Computed values

| Formula | Space group | Method | DOS within ~0.2 eV of E_F [states/eV per atom] | Mean carrier speed at the Fermi energy [10⁵ m/s] |
|---|---|---|---|---|
| Cu3Ni | Pmmm | BLYP | 0.487 | 5.033 |